| crystal | space group | method | result |
|---|---|---|---|
| TaSiC<sub>2</sub> | P3m1 | DFT (PBE) | unit cell volume (8 atoms) 99.01 Å³ |
| CaLi<sub>2</sub>As<sub>2</sub> | P-3m1 | BEEF-vdW | cell volume (Z = 1) 109.0 Å³ |
| Pt<sub>2</sub>AgAuGa<sub>4</sub> | Pm | r2SCAN+SOC | unit cell volume (Z = 1) 133.4 Å³ |
| DyVO<sub>4</sub> | I4<sub>1</sub>/a | r2SCAN meta-GGA | volume of the conventional unit cell 282.2 Å³; number of formula units Z 4 |
| CuAuSn | I4mm | SevenNet-0 (machine-learned potential) | cell volume 110.1 Å³; number of atoms in the cell 6 |
| CuPt<sub>2</sub>Zn | I-4m2 | DFT (PBEsol) | unit cell volume (Z = 2) 110.4 Å³ |
| BaAg<sub>2</sub>GaSn | Imm2 | PET-OMat-S (machine-learned potential) | unit cell volume 260.4 Å³; number of atoms in the cell 10 |
| NiAl2GeO6 | Pna21 | r2SCAN+U | cell volume V 378.4 Å³; number of atoms in the cell 40 |
| Zr2TiI6 | No. 11 | r2SCAN+rVV10 | unit cell volume (18 atoms) 580.1 Å³ |
| MgZn2Se2Te | Cm | DFT (PBEsol) | unit-cell volume (Z = 2) 305.8 Å³ |
| cubic CaZrF<sub>6</sub> | Fm-3m | SCAN | cell volume V 616.3 Å³; number of formula units Z 4; volume per atom 19.26 Å³ |
| Hf<sub>2</sub>MnPd<sub>9</sub> | P4/mmm | r2SCAN meta-GGA | conventional cell volume 186.1 Å³; number of atoms in the cell 12 |
| CdHgS<sub>2</sub> | P3m1 | PET-OMAD-S (machine-learned potential) | unit-cell volume (4 atoms) 100.1 Å³ |
| KNpS<sub>3</sub> | Pm-3m | r2SCAN+rVV10 | cell volume V (Z = 1) 136.6 Å³; volume per atom 27.33 Å³ |
| zinc-blende AlN | - | AM05 | volume of the conventional unit cell 83.87 Å³; number of atoms in the cell 8 |
| NbB<sub>4</sub> | P6<sub>3</sub>/mmc | SevenNet-l3i5 (machine-learned potential) | unit cell volume (10 atoms) 91.17 Å³ |
| CaAl<sub>2</sub>P<sub>2</sub> | R-3m | PET-OMAD-S (machine-learned potential) | cell volume V (hexagonal axes) 314.0 Å³; number of formula units Z 3 |
| SrLaGe<sub>4</sub> | I-4m2 | r2SCAN meta-GGA | volume of the unit cell 296.8 Å³; number of atoms in the cell 12 |
| Ti<sub>4</sub>Mo<sub>2</sub>NiRh | P4/mmm | PET-OMat-S (machine-learned potential) | cell volume V (Z = 1) 119.1 Å³ |
| BaMg2Sb2 | P-3m1 | PBEsol+D3(BJ) | volume of the unit cell 151.0 Å³; number of atoms in the cell 5 |
| Sb<sub>6</sub>C<sub>5</sub>Se<sub>5</sub> | Cm | DFT-LDA | unit-cell volume (32 atoms) 671.0 Å³; volume per atom 20.97 Å³ |
| Ga<sub>2</sub>AlSbAs<sub>2</sub> | I-4m2 | PBE+D4 | unit cell volume (Z = 2) 297.8 Å³; volume per atom 24.82 Å³ |
| Zn<sub>6</sub>WO<sub>8</sub> | Fm-3m | PET-OMAD-S (machine-learned potential) | volume of the conventional unit cell 648.2 Å³; number of atoms in the cell 60; volume per atom 10.80 Å³ |
| Y<sub>2</sub>Co<sub>2</sub>In | C2/c | MACE-MPA-0 (machine-learned potential) | cell volume 403.0 Å³; number of formula units Z 4 |